DFT results

Compound & Space group & Method & Average Mg-site bond length (10 nearest neighbors) [Å] \\
\hline
Ba$_2$MgAl$_2$As$_4$ & #12 & DFT-r2SCAN & 3.120 \\